DFT results

Ga5Al7O18 in P1
functional: G₀W₀@r2SCAN, before the exciton
calculated Eg (G0W0, no excitonic correction): 7.40 eV

dolomite-type Mg₀.₅Cd₀.₅CO₃ in R-3
functional: G₀W₀@r2SCAN, before the exciton
calculated Eg (G0W0, no excitonic correction): 6.92 eV